Computed values

| Compound | Symmetry | Method | Result |
|---|---|---|---|
| Ag1 Bi1 In4 S8 | #160 | r2SCAN | energy above the ground-state hull 22 meV per atom; cohesive energy 3.38 eV per atom; ρ_calc 5.11 g/cm^3; ΔEf with SOC -0.613 eV per atom |
| Au1 Bi1 Cl6 K2 | #1 | r²SCAN+rVV10 | energy above the ground-state hull 86 meV per atom; cohesive energy 3.06 eV per atom; ρ_calc 3.85 g/cm^3; ΔEf with SOC -1.404 eV per atom |
| Cr1 In2 Se6 Zr2 | #12 | r²SCAN+rVV10 | energy above the ground-state hull 59 meV per atom; cohesive energy 4.43 eV per atom; ρ_calc 5.47 g/cm^3 |
| KLiZn2Br6 | C2/c | r²SCAN+rVV10 | energy above the ground-state hull 52 meV per atom; cohesive energy 2.79 eV per atom; ρ_calc 3.56 g/cm^3 |
| KCaAsO4·8H2O | #38 | r²SCAN+rVV10 | energy above the ground-state hull 0.0 meV per atom; cohesive energy 3.88 eV per atom; ρ_calc 2.09 g/cm^3 |
| Br6 K2 Os1 | #12 | r²SCAN+rVV10 | energy above the ground-state hull 0.0 meV per atom; cohesive energy 3.20 eV per atom; ρ_calc 4.66 g/cm^3; ΔEf with SOC -1.055 eV per atom |
| C10H9FN2O4 | P-1 | r²SCAN+rVV10 | energy above the ground-state hull 400 meV per atom; cohesive energy 4.89 eV per atom; ρ_calc 1.75 g/cm^3 |
| Cs1 F6 Ni1 Sc1 | #74 | r²SCAN+U | energy above the ground-state hull 0.0 meV per atom; ρ_calc 3.93 g/cm^3 |
| Li2ZrF6 | P21/c | r2SCAN | energy above the ground-state hull 0.0 meV per atom; cohesive energy 5.26 eV per atom; ρ_calc 3.83 g/cm^3 |
| CuC5NH3I4 | #2 | r²SCAN+rVV10 | energy above the ground-state hull 282 meV per atom; cohesive energy 4.23 eV per atom; ρ_calc 3.94 g/cm^3; ΔEf with SOC 0.084 eV per atom |
| Cl8 H2 I1 Na1 | #12 | r²SCAN+rVV10 | energy above the ground-state hull 14 meV per atom; cohesive energy 2.19 eV per atom; ρ_calc 2.46 g/cm^3; ΔEf with SOC -0.703 eV per atom |
| Ba3 Mo1 O9 Sn2 | #12 | r²SCAN+U | energy above the ground-state hull 17 meV per atom; ρ_calc 7.04 g/cm^3; ΔEf with SOC -2.561 eV per atom |